Computed values

ilmenite-type LN by GGA-PBEsol -> shear modulus (VRH average) 39.93 GPa, E_VRH 104.2 GPa, elastic stiffness c11 219.8 GPa, elastic stiffness c12 108.1 GPa, elastic stiffness c13 20.90 GPa, elastic stiffness c33 125.4 GPa [lab value: LiNbO3 (R3c): shear modulus 68 GPa, Young's modulus 170 GPa]